Calculated properties

We ran r²SCAN+rVV10 on non-crystalline SiAlBOx (Si:Al:B = 84:10:6) (remark: a learned potential made the glass) and found that its ρ is 2.24 g/cc.
We ran r²SCANh on Mg16Sn15RuO48 [R3] and found that its mass density is 5.66 g/cc and its ΔE vs. competing phases is 17 meV atom⁻¹.
When BrCl8NaTi2 [P21] is calculated with r²SCAN+U+rVV10, the mass density is 2.62 g/cc and the ΔE vs. competing phases is 13 meV atom⁻¹.
We ran r2SCAN on SrPd2Al5 [P4mm] and found that its mass density is 4.66 g/cc, its ΔE vs. competing phases is 71 meV atom⁻¹, its E_coh is 4.08 eV/atom and its Fermi-level density of states is 0.42 per eV per atom.
We ran r²SCAN+rVV10 on SrMg2H6 [P4/mmm] and found that its mass density is 2.09 g/cc, its ΔE vs. competing phases is 6 meV atom⁻¹ and its E_coh is 2.60 eV/atom.
We ran r2SCAN on CdZn5O6 [P3m1] and found that its mass density is 5.895 g/cc, its average nearest-neighbor distance is 1.986 Å, its unit-cell parameter a is 3.284 Å, its c lattice constant is 16.15 Å and its mean distance d_avg of the 4 nearest atoms from the Cd site is 2.166 Å.
We ran r²SCAN+rVV10 on O5SrY2Zn [P4/ncc] and found that its mass density is 5.87 g/cc, its ΔE vs. competing phases is 36 meV atom⁻¹ and its E_coh is 6.16 eV/atom.
We ran r²SCAN+rVV10 on B2CS [R3m] and found that its mass density is 2.47 g/cc, its ΔE vs. competing phases is 206 meV atom⁻¹ and its E_coh is 5.95 eV/atom.
We ran r2SCAN on GeNi2 [P4/nmm] and found that its mass density is 8.69 g/cc, its E_coh is 4.63 eV/atom and its Fermi-level density of states is 0.261 per eV per atom.
When Fe4InTi5 [P4/mmm] is calculated with r2SCAN, the mass density is 6.52 g/cc.
When CaLaMnNbO6 [P21] is calculated with r²SCAN+U, the mass density is 5.47 g/cc and the ΔE vs. competing phases is -20 meV atom⁻¹.
We ran r2SCAN on BIn3Sb4 [Amm2] and found that its mass density is 5.710 g/cc, its average nearest-neighbor distance is 2.576 Å, its unit-cell parameter a is 4.395 Å, its lattice constant b is 8.837 Å, its c lattice constant is 12.61 Å and its first-shell ⟨d⟩ at the Sb site is 2.600 Å.